First-principles data

formula & space group & system & functional & remark & result \\
\hline
LiPd2Tl & I4/mmm & (101) surface, ending in Li over Pd and, on the other side, ending in Pd over Tl & DFT-r2SCAN & - & mean E_surf 1.03 J/m^2; average tensile surface stress (τ11 + τ22)/2 -0.4 N/m \\
EuAg5 & F-43m, cubic & - & DFT-PBEsol & - & wavenumber of the lowest-lying optical phonon at the Brillouin zone centre (negative if imaginary) 54.76 cm^-1 \\
Sr3Be3SbAs2H3 & R3, rhombohedral & - & PET-OMAD-S (machine-learned potential) & - & Hill shear modulus 42.86 GPa; E_Hill 102.5 GPa; highest Γ-point phonon frequency of the simulation cell 1422 cm^-1; energy of mixing ΔE_mix (reference states: SrBeAsH and SrBeSbH, both in space group P3m1) 7.132 meV per atom; Poisson's ratio (Hill) 0.196; longitudinal wave velocity of the polycrystalline aggregate 4.918 km/s \\
Cd2OTe & I-42d, tetragonal & - & DFT-r2SCAN & - & formation enthalpy -0.79 eV atom⁻¹ \\
W & Pm-3n & -1.5% biaxial strain in the (001) plane & spline MEAM (force field) & - & ΔE vs. the undeformed cell 15.96 meV per atom; half-trace of the in-plane stress tensor (compression negative) -10.84 GPa \\
YSc2As3 & P-3m1, trigonal & - & DFT-r2SCAN & - & K0 88 GPa \\
K2Sn3Br8 & C2/m, monoclinic & - & r²SCAN+rVV10 shifted to the HSE06 gap & - & static refractive index n(0) 2.03; clamped-ion dielectric permittivity ε(∞) 4.10; refractive index n (λ = 589 nm) 2.13; birefringence Δn at long wavelengths 0.015; birefringence at a wavelength of 589 nm 0.019; Abbe number 13 \\
Li2InAlS4 & I-4, tetragonal & - & r²SCAN+rVV10 & - & formation enthalpy -1.30 eV atom⁻¹ \\
Zr6AgIn & Pm-3, cubic & - & DFT-r2SCAN & - & K0 103 GPa \\
AgRh2Ir3Sb4Te2Se6 & P-1, triclinic & - & r²SCAN+rVV10, with independent particles & - & 365 nm k value of the film 2.39; real part of the film's complex refractive index at 365 nm 3.50 \\
Ge24Te44Se32 glass (at.%) & - & - & r²SCAN+rVV10 & a learned potential made the glass; its conductivities tend to be high & Cahill minimum lattice thermal conductivity at room temperature 0.24 W/m-K; glass-limit thermal conductivity from Cahill's formula for T ≫ ΘD 0.24 W/m-K; compressional wave velocity 2.19 km/s; transverse elastic wave velocity 1.18 km/s \\
rutile MgF2 & - & Cl_F & DFT-HSE06 & further charges may be stable & ε(+2/0) − Ev 1.46 eV; Ec − ε(+2/0) 8.02 eV \\
KInSiGeO6 & C2 & - & PBEsol+D3 & doubtful: it includes the strain energy of another functional's geometry & formation enthalpy -2.11 eV atom⁻¹ \\
RaSrBiAt & R3m, rhombohedral & - & r²SCAN+rVV10 & - & bismuth electric field gradient (Vzz) 11.1 ×10²¹ V/m²; electric field gradient asymmetry η at the bismuth nucleus 0.00; magnitude of CQ(Bi) 113 MHz; highest NQR transition frequency for Bi 18.8 MHz; astatine electric field gradient (Vzz) -9.30 ×10²¹ V/m²; electric field gradient asymmetry η at the astatine nucleus 0.00 \\
L12 Pt3Al & - & -3.6% biaxial strain in the (001) plane, other dimensions held & MEAM (force field) & - & wavenumber of the lowest-lying optical phonon at the Brillouin zone centre (negative if imaginary) 145.6 cm^-1 \\
LaRhHg & Cmcm, orthorhombic & - & DFT-r2SCAN & - & unscreened Drude plasma energy 3.51 eV; lowest bare plasma energy over all polarisations 3.14 eV; lowest plasmon energy ħω_pl 11.16 eV; −ε′/ε″ (633 nm) 0.07; solar absorptance at zero transmittance 42 %; luminous transmittance of a 10 nm thick film 26 % \\
film of crystalline Ta3HfC4 on a-ZrO2, with 2 interfacial O atoms per nm² & - & - & r²SCAN with HSE06 band edges & a learned potential made the glass; doubtful & φBp 3.442 eV \\
ErHCl & R-3m, rhombohedral & hole transport & DFT-HSE06 & - & thermoelectric power (TEP) at 900 K with doping of 1e+18 per cubic centimetre -33 μV K⁻¹; thermoelectric power (TEP) at 900 K with doping of 1e+19 per cubic centimetre -32 μV K⁻¹; thermoelectric power (TEP) at 900 K with doping of 1e+20 per cubic centimetre -28 μV K⁻¹; thermoelectric power (TEP) at 900 K with doping of 1e+21 per cubic centimetre 16 μV K⁻¹ \\
Sc4InN3 & P6_3/mmc, hexagonal & - & DFT-PBEsol & - & shear elastic modulus 103 GPa; Young's modulus E 248 GPa \\
Ca2GaNbO6 & P21/c & - & r²SCAN shifted to the HSE06 gap & - & static refractive index n(0) 2.05; clamped-ion dielectric permittivity ε(∞) 4.22; refractive index n (λ = 589 nm) 2.10; birefringence Δn at long wavelengths 0.013; birefringence at a wavelength of 589 nm 0.015; Abbe number 32 \\
K8P2Po & Immm, orthorhombic & - & r²SCAN+rVV10 shifted to the HSE06 gap & - & index of refraction along a at a wavelength of 589 nm 2.58; n (E ∥ b, λ = 589 nm) 2.52; c-axis refractive index at 589 nm 2.70 \\
Mg10Zn3Ga3 & P-62m, hexagonal & - & DFT-r2SCAN & - & formation enthalpy -0.10 eV atom⁻¹ \\
CsRbGeBr4 & I4mm, tetragonal & - & r²SCAN+rVV10 & - & magnitude of CQ(Rb) 4.61 MHz; highest NQR transition frequency for Rb 2.31 MHz; germanium electric field gradient (Vzz) 0.64 ×10²¹ V/m²; electric field gradient asymmetry η at the germanium nucleus 0.00; magnitude of CQ(Ge) 3.04 MHz; highest NQR transition frequency for Ge 0.506 MHz \\
BaLaNi4Si2 & P-6m2, hexagonal & - & DFT-r2SCAN & - & electronic density of states at the Fermi level N(EF) 0.65 per eV per atom \\